Ti2Rh (I4/mmm)
functional: PBEsol+DMFT
Sommerfeld parameter γ: 3.684 mJ/(mol K²)
experimental value: Ti2Rh (phase not stated): Sommerfeld coefficient = 4.74 mJ/(mol K²) (low-temperature specific heat)

chromium nitride Cr3N2, (0001)-oriented slab, ~7 Å thick, outermost N replaced by C
functional: PBEsol+DMFT
Sommerfeld parameter γ: 20.125 mJ/(mol K²)